Computed values

crystal	space group	functional	result
Li₂ZnGeO₄ (lithium zinc germanate)	Pmn2₁	r²SCAN+rVV10	unit cell volume (16 atoms) 169.1 Å³
Mn₂Al	I4/mmm	DFT (r2SCAN)	unit cell volume (6 atoms) 81.06 Å³